Calculated properties

## Nb13Ge3 (Fm-3), (312) surface
r2SCAN results
surface energy γ: 2.36 J m⁻²

## rock-salt MgO(100) on tetragonal Pb$_2$ZrTiO$_6$(110) [perovskite (100)]
r²SCAN+rVV10 results
work of separation (WoS): 2.03 J m⁻²
minimum atom–atom distance between film and substrate: 2.10 angstrom
interface dipole: -0.308 eV

## Tl3Sc3US8 (R-3m)
r²SCAN+rVV10 results
largest local spin moment inside an integration sphere: 1.86 Bohr magnetons

## CrNiIrPt (Pmmm, #47)
HSE06 results
calculated band gap: 0.00 eV

## Cd$_3$TeS$_2$ (Fdd2, #43), $\mathrm{Te_{i}}$ center
r²SCAN+rVV10 with HSE06 band edges results
charge-state transition level (2+/+) referenced to the VBM: 0.26 eV
charge-state transition level (2+/+) under the CBM: 1.42 eV

## WFe$_2$Ni$_6$ (C2/m, #12)
r2SCAN results
unscreened plasma frequency: 3.04 eV
rms Fermi velocity ⟨v_F²⟩^(1/2): 2.11 ×10⁵ m/s
figure of merit ρ$_{0λ}$: 13.0 ×10⁻¹⁶ Ω m²
minimum plasma frequency: 2.81 eV
maximum plasma frequency: 3.21 eV
figure of merit ρλ along the optimal transport axis: 11.6 ×10⁻¹⁶ Ω m²

## Ti$_8$IrPd$_3$ (P4/mmm, #123)
r2SCAN results
unscreened plasma frequency: 3.95 eV
rms Fermi velocity ⟨v_F²⟩^(1/2): 4.10 ×10⁵ m/s
figure of merit ρ$_{0λ}$: 13.4 ×10⁻¹⁶ Ω m²
minimum plasma frequency: 2.61 eV
maximum plasma frequency: 4.47 eV
figure of merit ρλ along the optimal transport axis: 10.5 ×10⁻¹⁶ Ω m²

## Y$_4$CTeSe$_2$ (P2/m, #10)
r2SCAN results
unscreened free-carrier plasma energy ħω_p: 2.88 eV
smallest principal Drude plasma energy ħω_p: 2.19 eV
lowest plasmon energy ħω_pl: 16.25 eV
total solar absorptance of an opaque surface: 65 %
luminous transmittance of a 10 nm thick film: 52 %
hyperbolic spectral bandwidth Δ(ħω): 0.00 eV

## Ru$_4$NiPdAl$_4$ (Amm2, #38)
MACE-MPA-0 (machine-learned potential) results
lowest ω$_{opt}$(Γ) (< 0 if imaginary): 43.64 cm⁻¹

## Sn2P2Se6 (P21/c), P vacancy
r²SCAN+rVV10 with HSE06 band edges results
remark: further charges may be stable
charge-state transition level (+/−) referenced to the VBM: 0.80 eV
charge-state transition level (+/−) under the CBM: 0.91 eV

## ilmenite-type zinc metatitanate, +0.75% axial strain in the [0001] direction
r²SCAN+D3(BJ)-ATM results
lowest ω$_{opt}$(Γ) (< 0 if imaginary): 138.6 cm⁻¹
⟨ε$_∞$⟩: 5.307
n$_{avg}$ (long-wavelength limit, mean over directions): 2.304
optical birefringence (extraordinary minus ordinary): -0.218

## TlCuTiTe$_3$ (P2$_1$/m, #11)
r²SCAN+rVV10 results
electron effective mass: 0.91 m₀

## RbBiZnO$_3$ (P2$_1$/m, #11)
r2SCAN results
calculated band gap: 2.43 eV

## InAlO3 (P63/mmc), Sn on In's site, in the growth that favours it most
r²SCAN with HSE06 band edges results
remark: further charges may be stable
E$_f$(q = +1, E$_F$ = E$_{VBM}$): -2.88 eV
E$_f$(q = -1, E$_F$ = E$_{VBM}$): 5.99 eV

## vertical HfS$_2$/Cu$_2$WS$_4$ heterostructure of monolayers
r²SCAN+rVV10 results
adhesion energy: 12.42 meV Å⁻²
interface spacing: 3.253 angstrom
interface dipole: 0.045 eV

## hafnium pentatelluride (Cmcm, #63), inner-shell 4f electrons of Hf atoms, reference: hafnium, in space group 194
r2SCAN results
binding energy with respect to E$_F$: 15.61 eV
XPS binding energy shift: 1.41 eV
initial-state shift: 1.19 eV
core-hole screening contribution to the binding energy shift: 0.22 eV

## Mn$_2$RhO$_6$ (P$\bar{3}$1m, #162)
r²SCAN+U+rVV10 results
average Bader volume of Mn: 6.9 Å³
average Bader volume of Rh: 11.2 Å³
average Bader volume of O: 11.9 Å³

## palmierite-type Sr$_3$V$_2$O$_8$(0001) contacted by cubic ScPd$_3$(111)
r²SCAN+rVV10 with HSE06 band edges results
remark: this method failed a lab check: a barrier's change between two metals on one substrate
barrier height Φ$_{Bn}$: 0.651 eV
barrier height Φ$_{Bp}$: 4.58 eV

## Zr$_3$TaSi$_2$ (Fmm2, #42), $\mathrm{V_{Si}}^{0}$ center, 36 atoms per supercell
HSE12 results
N(E) within ~0.4 eV of E$_F$: 0.352 states/eV per atom

## Zn$_3$P$_2$S$_8$ (P$\bar{4}$n2, #118), holes
r²SCAN + spin-orbit coupling results
maximum PF/τ at 300 K: 4.3 ×10¹⁰ W/(m K² s)
maximum PF/τ at 600 K: 10 ×10¹⁰ W/(m K² s)
maximum PF/τ at 900 K: 14 ×10¹⁰ W/(m K² s)

## double perovskite NaCa$_2$IO$_6$, $\mathrm{O_{i}}$ center
r²SCAN with HSE06 band edges results
charge-state transition level (2+/+) referenced to the VBM: 0.45 eV
charge-state transition level (2+/+) under the CBM: 4.44 eV
charge-state transition level (+/0) referenced to the VBM: 1.40 eV
charge-state transition level (+/0) under the CBM: 3.49 eV
charge-state transition level (0/−) referenced to the VBM: 3.86 eV
charge-state transition level (0/−) under the CBM: 1.03 eV

## Pnnm CuSe2(010) on P42/mnm CrO2(110)
r²SCAN+rVV10 results
work of separation (WoS): 0.926 J m⁻²
minimum atom–atom distance between film and substrate: 1.75 angstrom
contact potential difference V$_{CPD}$: -0.871 eV

## Ba$_2$Mg$_2$As$_2$O (P6$_3$/mmc, #194)
r²SCAN+rVV10 shifted to the HSE06 gap results
ordinary refractive index at 589 nm: 3.21
RI at 589 nm (along c): 2.74

## Hf2ZrN4 (Cmcm)
HSE06 results
calculated band gap: 0.73 eV

## Re$_3$As$_7$ (Im$\bar{3}$m, #229)
r2SCAN results
average Bader charge of Re: 0.34 e
average Bader charge of As: -0.15 e

## Ba$_3$Au$_4$Bi$_2$ (C2/m, #12)
r²SCAN+rVV10 results
Bi 6p orbital occupancy per atom: 4.3
band center ε_6p − E$_F$ of occupied Bi states: -1.98 eV

## C$_8$H$_6$N$_2$O$_2$Te$_4$ (P$\bar{1}$, #2)
r²SCAN+D3(BJ)-ATM results
atomic volume: 14.7 Å^3/atom

## BaNiRh2 (R3m)
r2SCAN results
remark: metallic, and in good metals electrons carry most of the heat
K/μ: 2.75
longitudinal sound velocity: 4.06 km s⁻¹
sound velocity v$_T$ (shear mode): 2.01 km s⁻¹
mean acoustic wave velocity: 2.26 km s⁻¹
Debye temperature: 239 K
minimum lattice thermal conductivity κ$_{min}$: 0.57 W m⁻¹ K⁻¹

## TaVSi (Pnma, #62)
HSE06 results
calculated band gap: 0.00 eV

## C7H13CoN12 (P-1)
r²SCAN+rVV10 results
main component V$_{zz}$ of the EFG tensor at Co: 0.86 ×10²¹ V/m²
(V$_{xx}$ − V$_{yy}$)/V$_{zz}$ at the Co site: 0.66
magnitude of the Co quadrupole coupling constant: 8.72 MHz
max. NQR freq. (Co): 1.78 MHz

## La3GaO6 (Cmc21), (010) surface, ending in 2 O over O
r2SCAN results
position of filled surface states above the valence band edge: 0.48 eV
unoccupied surface-state depth (E$_c$ − E$_{ss}$): 0.35 eV
mean in-plane tensile surface stress: 1.8 N/m

## cubic ZnGa$_2$O$_4$(100) on top of perovskite KTaO$_3$(100)
r²SCAN+rVV10 with HSE06 band edges results
VBM of ZnGa$_2$O$_4$ relative to KTaO$_3$: -0.593 eV
CBM of ZnGa$_2$O$_4$ relative to KTaO$_3$: 0.397 eV